Simulation summary

When conduction electrons in BaNiO3-type barium titanium sulfide is calculated with r2SCAN + SOC (remark: The undoped crystal's own electrons and holes change the coefficient by 10 μV/K or more up to 10²⁰ per cm³ at 300 K, up to 10²⁰ at 600 K and up to 10²⁰ at 900 K, and the second set's often at heavier doping and lower temperature too. Those values hang on the overlap, and on giving electrons and holes the same relaxation time. r2SCAN can close a real gap. HSE06 gives these bands a gap of 0.17 eV), the Seebeck coefficient α for a doping density of 1e+18/cm³ at 300 K is -4 μV/K, the Seebeck coefficient α for a doping density of 1e+19/cm³ at 300 K is -16 μV/K, the Seebeck coefficient α for a doping density of 1e+20/cm³ at 300 K is -77 μV/K and the Seebeck coefficient α for a doping density of 1e+21/cm³ at 300 K is -35 μV/K.